Calculated properties

| Compound | Symmetry | Theory | Remark | Result |
|---|---|---|---|---|
| Sn6Mn6U | P6/mmm | r2SCAN+rVV10 | - | unit cell volume (13 atoms) 252.2 Å³ |
| CdNaCsTe2 | Cmme | HSEsol | - | cell volume V (20 atoms) 732.2 Å³ |
| cubic GaMn3 | Fm-3m | PBEsol | not the ground state | volume of the unit cell 180.4 Å³; number of formula units Z 4; volume per atom 11.28 Å³ |
| YAl3N4 | R-3m | MACE-MPA-0 (machine-learned potential) | - | unit cell volume (hexagonal axes) 477.7 Å³; number of atoms in the cell 48 |
| WTa | Pm-3m | PBE | - | volume of the conventional unit cell 34.11 Å³; number of formula units Z 1; volume per atom 17.06 Å³ |
| IrYP | P-6m2 | r²SCAN | - | unit cell volume 56.66 Å³; number of formula units Z 1 |
| In2LiPtTi2 | P-6m2 | PBEsol | - | unit cell volume (Z = 1) 102.0 Å³ |
| Hg4Sm3Li9 | C2 | r²SCAN | - | unit cell volume 655.0 Å³; number of atoms in the cell 32; volume per atom 20.47 Å³ |